* Zr₂Fe₂Al in C2/m: HSE06 cell volume V 159.6 Å³, number of atoms in the cell 10